First-principles data

When amorphous silicon aluminum scandium oxynitride (Al/(Si+Al+Sc) = 0.32, Sc/(Si+Al+Sc) = 0.15, N/(N+O) = 0.2) is calculated with r2SCAN (remark: a learned potential made the glass), the theoretical electronic band gap taking tail states into account is 3.376 eV.